First-principles data

Task: estimate the DFT-r2SCAN result for Au5 K3 Pd1 (P-3m1).
Answer: cell volume 396.5 Å³ and number of atoms in the cell 18

Task: estimate the DFT-r2SCAN result for As1 Ir1 Li1 Rh1 (P4/nmm).
Answer: unit cell volume 102.7 Å³ and number of formula units Z 2